Calculated properties

| crystal | space group | theory | remark | result |
|---|---|---|---|---|
| Mo3Ta2V2 | C2/m | SCAN+rVV10 | doubtful: the cell isn't fully relaxed | conventional cell volume 215.3 Å³; number of atoms in the cell 14; volume per atom 15.38 Å³ |
| Al2Co2CuTi | Amm2 | PET-OMat-S (machine-learned potential) | - | conventional cell volume (12 atoms) 152.1 Å³ |
| LiS2 | P21/c | PET-MAD-S 1.6 (machine-learned potential) | - | volume of the unit cell 240.0 Å³; number of formula units Z 4 |
| germanium(II) telluride (GeTe) | P4/m | PET-MAD-S 1.6 (machine-learned potential) | - | conventional cell volume 521.2 Å³; number of atoms in the cell 16 |
| Nb3Ir5 | Amm2 | PET-OMat-S (machine-learned potential) | - | volume of the conventional unit cell (Z = 2) 251.1 Å³ |
| zinc-blende cadmium monosulfide | F-43m | r²SCAN | - | unit cell volume 203.6 Å³; number of atoms in the cell 8 |
| Mo4W5 | I4/mmm | EAM (force field) | - | cell volume 285.0 Å³; number of atoms in the cell 18 |
| AlIr2Sc | Fm-3m | r²SCAN | - | volume of the conventional unit cell 239.3 Å³; number of atoms in the cell 16 |
| F7MnRbZr | Cmcm | r2SCAN+U | - | volume of the conventional unit cell (40 atoms) 607.2 Å³ |
| Ba2Zr6BCl17 | I4/m | r2SCAN+rVV10 | - | volume of the conventional unit cell (Z = 2) 1288 Å³ |
| zinc-blende InP | F-43m | BLYP | - | conventional cell volume 227.6 Å³; number of atoms in the cell 8 |
| Br4Fr2ISb | I4mm | r²SCAN | - | conventional cell volume (16 atoms) 724.8 Å³ |
| Co3Ti2Zr | P4/mmm | r²SCAN | - | volume of the conventional unit cell 86.04 Å³; number of formula units Z 1 |
| B2 AlRu | Pm-3m | PBE | - | conventional cell volume (Z = 1) 27.09 Å³ |
| CdIn5S8 | F-43m | r²SCAN | - | unit cell volume 1324 Å³; number of atoms in the cell 56; volume per atom 23.64 Å³ |
| As3Ga5N2 | Imm2 | LDA | - | unit cell volume (Z = 2) 344.2 Å³ |
| zirconium(IV) oxide (ZrO2) | R-3m | rev-vdW-DF2 | - | unit-cell volume (hexagonal axes) 229.6 Å³; number of atoms in the cell 18 |
| BaSb2Te4 | Pnma | HSEsol | - | unit-cell volume 960.7 Å³; number of atoms in the cell 28; volume per atom 34.31 Å³ |
| CN3Zr4 | R-3m | r²SCAN | - | unit cell volume (hexagonal axes, Z = 3) 295.7 Å³; volume per atom 12.32 Å³ |
| CuRbS | P63/mmc | r2SCAN+rVV10 | - | unit-cell volume (6 atoms) 136.9 Å³ |
| Ag2AlCdGaS8Zn3 | P1 | SevenNet-l3i5 (machine-learned potential) | - | cell volume V 348.7 Å³; number of formula units Z 1; volume per atom 21.80 Å³ |
| Te | Cmmm | PET-MAD-S 1.6 (machine-learned potential) | - | conventional cell volume 64.89 Å³; number of atoms in the cell 2; volume per atom 32.44 Å³ |
| CoGdSi | P4/nmm | r²SCAN | - | unit-cell volume (Z = 2) 105.2 Å³; volume per atom 17.53 Å³ |
| Hf3O8Zr | P-1 | r²SCAN | - | unit cell volume 277.7 Å³; number of atoms in the cell 24; volume per atom 11.57 Å³ |
| Ge3Mo5 | P63/mcm | MACE-MPA-0 (a learned potential that was trained on PBE), at its own relaxed structure and not DFT's | - | volume of the conventional unit cell (16 atoms) 241.9 Å³ |
| P4Tc | Pbca | r²SCAN | - | unit cell volume 629.6 Å³; number of formula units Z 8 |
| Cr5MgS8 | F-43m | LDA | - | unit cell volume 967.3 Å³; number of formula units Z 4 |
| Mg3O8Ti3 | C2/m | r2SCAN+U | - | cell volume (Z = 2) 306.6 Å³ |
| CoCdGe | P4/nmm | r²SCAN | - | unit cell volume 96.60 Å³; number of atoms in the cell 6; volume per atom 16.10 Å³ |
| NOSb | P32 | r²SCAN | - | volume of the unit cell 150.4 Å³; number of atoms in the cell 9 |
| CuPS2 | C2/c | r2SCAN+rVV10 | - | volume of the conventional unit cell 598.1 Å³; number of atoms in the cell 32 |
| H4RhSc | Cmcm | r²SCAN | - | unit cell volume (Z = 4) 196.8 Å³ |